First-principles data

Calculations on the (001) face of tetragonal EuPd2P2 (I4/mmm, tetragonal) (top layer P, then Eu and, on the other side, top layer 2 Pd, then P) with r2SCAN meta-GGA yield a mean surface excess energy per unit area of 1.01 J/m2 and a mean direction-averaged surface stress (tensile positive) of 1.0 N/m.

With r2SCAN meta-GGA, we obtain for the (001) surface of HfTa5C4 (C2/m) (ending in Ta over C and Ta and, on the other side, ending in Ta over Ta and C) a mean surface excess energy per unit area of 3.28 J/m2 and a mean direction-averaged surface stress (tensile positive) of 1.6 N/m.

Calculations on the (10-11) face of rhombohedral HfZrCN (R3m, rhombohedral) (top layer N, then Hf and, on the other side, top layer Zr, then C) with r2SCAN meta-GGA yield a mean surface excess energy per unit area of 2.82 J/m2 and a mean direction-averaged surface stress (tensile positive) of -0.3 N/m.

With r2SCAN meta-GGA, we obtain for the (001) face of tetragonal TiPd6In (P4/mmm, tetragonal) (top layer 2 Pd, then TiPd and, on the other side, top layer PdIn, then 2 Pd) a mean surface excess energy per unit area of 1.40 J/m2 and a mean direction-averaged surface stress (tensile positive) of 1.6 N/m.